Computed values

We ran r2SCAN on SeO2 (space group #92) and found that its Tr(ε∞)/3 is 4.57. We ran r2SCAN on CaTi2O5 (space group C2) and found that its Tr(ε∞)/3 is 4.88. We ran r2SCAN on Pb7Br2F12 (space group #174) and found that its Tr(ε∞)/3 is 3.86. When AgZnGaSe3 (space group Cm) is calculated with r2SCAN+rVV10 and r2SCAN, the Tr(ε∞)/3 is 7.48. We ran r2SCAN on Ca2Bi2O7 (space group Imma) and found that its Tr(ε∞)/3 is 4.84.